Computed values

## NaTl7Ti8W8O40F8 [Cm], (11-1) facet
r2SCAN results
surface energy: 0.58 J/m²

## PbClI [P4/nmm], (100) facet, 7.1 Å thin film
r2SCAN results
surface energy: 0.16 J/m²

## Ta4V9 [R-3m], (01-18) facet
r2SCAN results
surface energy: 2.81 J/m²

## Cs2PbZnO4 [I-4], (213) facet
r2SCAN results
remark: may be polar
surface energy: 0.59 J/m²

## Ba4ZrO6 [R-3c], (01-12) surface, ending in half a plane of Ba over O
r2SCAN results
surface energy: 0.84 J/m²

## Sr3BiMnFeTa2O12 [Cc], (100) surface
r2SCAN results
surface energy: 0.99 J/m²

## HfZrO4 [P21/c], (010) surface
r2SCAN+rVV10 results
surface energy: 1.63 J/m²

## CaGa2Al2 [I4/mmm], (112) surface, ending in Ga over CaAl2
r2SCAN results
surface energy: 0.74 J/m²

## K4ThO4 [P-1], (11-1) facet
r2SCAN results
remark: perhaps lowered by a distortion
surface energy: 0.36 J/m²

## BaAuSn [P-6m2], (11-20) surface, 4.9 Å film
r2SCAN results
surface energy: 0.64 J/m²

## FeCo5Ge3 [P6_3/mcm], (10-10) facet
r2SCAN results
surface energy: 1.33 J/m²

## Ga2Te3 [Cc], (010) facet, outermost layer GaTe2, subsurface Te
r2SCAN+rVV10 results
surface energy: 0.43 J/m²